Simulation summary

Ag3PdTi4 [P4/mmm] (using the Sc4PdAg3 cell parameters) was studied in WC, where its calculated band gap equals 0.0 eV. Sn2SrTe3 [P-3m1] (using the CaSn2Te3 cell parameters) was studied in TM, where its calculated band gap equals 0.6 eV.